First-principles data

cubic AsBiY2 (Fd-3m); r2SCAN; mass density 6.86 g cm⁻³; E_hull (compound itself excluded from the hull) 32 meV atom⁻¹; E_coh 4.79 eV atom⁻¹; total DOS at the Fermi energy 0.11 per eV per atom
monoclinic CaF5Fe (C2/c); r²SCAN+U; mass density 3.13 g cm⁻³; E_hull (compound itself excluded from the hull) 17 meV atom⁻¹ [observed: CaF5Fe (P21/c): density = 3.22 g/cm³]
orthorhombic I4Nb (Cmc21); r²SCAN+D4; mass density 5.36 g cm⁻³; E_hull (compound itself excluded from the hull) -7 meV atom⁻¹ [observed: density = 5.6 g/cm³]
lanarkite-type O5Pb2Se; r²SCAN+rVV10; mass density 7.39 g cm⁻³; E_hull (compound itself excluded from the hull) -14 meV atom⁻¹; E_coh 4.05 eV atom⁻¹
LiTiVO4 (Pmc21); r2SCAN; mass density 4.00 g cm⁻³; E_coh 6.06 eV atom⁻¹
tetragonal SiZr2 (I4/mcm); PBEsol; mass density 6.182 g cm⁻³; average nearest-neighbor distance 2.744 Å; length of lattice vector a 6.555 Å; length of lattice vector c 5.265 Å; average of the 10 shortest interatomic distances from the Si site 2.766 Å [observed: density = 5.99 g/cm³, a = 6.609 Å (tetragonal)]
tetragonal B5CK (P4/nmm); r2SCAN; mass density 2.50 g cm⁻³; E_hull (compound itself excluded from the hull) -60 meV atom⁻¹; E_coh 5.83 eV atom⁻¹
SnAsBr (P3m1); r²SCAN+rVV10; mass density 5.32 g cm⁻³; E_coh 2.90 eV atom⁻¹
triclinic Cl2H4P2 (P-1); r²SCAN+D4; mass density 1.72 g cm⁻³
U3ZrP2N4 (P-3m1); r2SCAN; mass density 9.54 g cm⁻³; E_hull (compound itself excluded from the hull) 0 meV atom⁻¹; E_coh 6.41 eV atom⁻¹; total DOS at the Fermi energy 0.42 per eV per atom
YSF (P63/mmc); r²SCAN+D3; mass density 3.96 g cm⁻³; E_hull (compound itself excluded from the hull) 64 meV atom⁻¹ [observed: density = 3.93 g/cm³ (hexagonal β, 293 K, directly measured, not X-ray, direct density measurement)]
orthorhombic AuCl5Ga (C222), no spin; r²SCAN+D4; mass density 3.16 g cm⁻³